Simulation summary

r2SCAN meta-GGA run on hexagonal Sc₃Si₅ in No. 189, (101̄0) face finished: work function = 4.39 eV
r2SCAN meta-GGA run on LaRhZn2 in Pmmn finished: formation energy = -0.54 eV/atom
r2SCAN meta-GGA run on orthorhombic GaKAs₄ in No. 62 finished: formation energy = -0.41 eV/atom
HSE06 hybrid DFT run on monoclinic Ti₂Yb₂O₅Se₂ in No. 12 finished: calculated least direct gap = 0.87 eV
r2SCAN meta-GGA run on monoclinic MoVNaO₆ in No. 8 finished: energy above hull = 9 meV/atom, cohesive energy = 5.47 eV/atom, density = 3.81 g/cm³
r2SCAN+rVV10 run on monoclinic PaTm₂Tl₂Se₆ in No. 12 finished: electron density of states mass = 2.2 m_e, effective density of conduction states at 300 K = 8.2e+19 per cm³, distance to the next conduction band of its spin = 0.05 eV, distance to the conduction bottom of the other spin = 0.19 eV, hole density of states mass = 15 m_e, effective density of valence states at 300 K = 1.4e+21 per cm³
HSE06 hybrid DFT run on monoclinic Hf₄MgSe₈ in No. 12 finished: calculated band gap = 0.00 eV
r2SCAN meta-GGA run on LaPt2B in P6222 finished: density = 12.62 g/cm³, energy above competing phases = -14 meV/atom, cohesive energy = 6.38 eV/atom, states at Fermi level = 0.26 per eV per atom